Computed values

Hf2Zr2Pd in #12 by r²SCAN => field gradient Vzz (Hf) 10.8 ×10²¹ V/m², field gradient's asymmetry (Hf) 0.52, quadrupole coupling size (Hf) 882 MHz, highest NQR line (Hf) 184 MHz, field gradient Vzz (Zr) 3.95 ×10²¹ V/m², field gradient's asymmetry (Zr) 0.77
Chevrel phase HoMo6Se8 by r²SCAN => colour CIELAB (L*) 72, colour CIELAB (a*) 1, colour CIELAB (b*) 2, colour CIELAB (C*) 2